DFT results

Within PET-OMAD-S (machine-learned potential), O6TeW in P4/mbm is found to have a cell volume (Z = 2) of 219.4 Å³.

Ga4KRh6Te2 in P4/mmm was studied in r²SCAN+rVV10, where its cell volume (13 atoms) equals 233.5 Å³.